First-principles data

When MgFeCl$_{5}$ (space group C2/c, #15) is calculated with HSE06, the calculated least direct gap is 3.01 eV. We ran r2SCAN on ZrAuIn2 (space group P4/mmm) and found that its field gradient Vzz (Zr) is 1.12 ×10²¹ V/m², its field gradient's asymmetry (Zr) is 0.00, its quadrupole coupling size (Zr) is 4.78 MHz, its highest NQR line (Zr) is 1.43 MHz, its field gradient Vzz (In) is 15.5 ×10²¹ V/m² and its field gradient's asymmetry (In) is 0.01. When BaScMgPt2 (space group I-4m2) is calculated with r2SCAN, the states at Fermi level with spin-orbit coupling is 0.46 per eV per atom. When Ca$_{4}$Pd$_{4}$Si$_{3}$ (space group C2/c, #15) is calculated with r2SCAN, the mean Bader basin volume (Ca) is 13.7 Å³, the mean Bader basin volume (Pd) is 24.9 Å³ and the mean Bader basin volume (Si) is 21.4 Å³. When As vacancy in Bi2AsS2 (space group C2/m) (in the growth that favours it most) is calculated with r²SCAN+rVV10 with HSE06 band edges, the formation energy with Fermi level at valence band top (charge +2) is 1.90 eV, the formation energy with Fermi level at valence band top (charge +1) is 0.96 eV, the formation energy with Fermi level at valence band top (charge 0) is 1.37 eV and the formation energy with Fermi level at valence band top (charge -1) is 1.84 eV. When rubidium trisulfide (Rb$_{2}$S$_{3}$) (space group Cmc2$_{1}$, #36) is calculated with r²SCAN+rVV10, the vibrational free energy (50 K) is 28 meV/atom, the vibrational free energy (100 K) is 21 meV/atom, the vibrational free energy (200 K) is -4 meV/atom, the vibrational free energy (298 K) is -41 meV/atom, the vibrational free energy (600 K) is -195 meV/atom and the vibrational free energy (1000 K) is -458 meV/atom. We ran r2SCAN on the (11-20) surface of ZnBi2O6 (space group P-31m) (10.9 Å film) and found that its calculated band gap is 0.92 eV. When bulk ZnBi2O6 (P42/mnm) is measured, the optical gap is 1.7 eV (diffuse reflectance). We ran r2SCAN on Pd6Pt2Ge (space group P-1) and found that its resistivity times mean free path along worst axis is 13.0 ×10⁻¹⁶ Ω m². When a C dopant on a N site ($\mathrm{C_{N}}$) in thorium nitride bromide (ThNBr) (space group P4/nmm, #129) is calculated with DD-RSH-CAM (remark: further charges may be stable), the transition level above valence band (+3/-1) is 1.91 eV and the transition level below conduction band (+3/-1) is 2.24 eV. We ran r²SCAN shifted to the HSE06 gap on HoAuO$_{3}$ (space group P2$_{1}$/m, #11) (remark: 4f levels left out) and found that its calculated onset above band gap is 0.42 eV, its onset of direct absorption at 10 per μm is 3.61 eV, its direct absorption at 589 nm is 0.00 per μm and its efficiency of an ideal solar cell 0.5 μm thick by direct absorption is 4.7 %. We ran r2SCAN on Ca$_{2}$SnTe$_{3}$ (space group I4/mmm, #139) and found that its volume is 32.7 Å³/atom. When the Hf 4f core level of CeHf$_{3}$O$_{8}$ (space group P1, #1) (reference: hafnium, in space group 194) is calculated with r2SCAN, the binding energy from the valence band top is 14.28 eV, the binding energy shift is 0.08 eV, the initial state part of the shift is -1.72 eV and the screening part of the shift is 1.80 eV.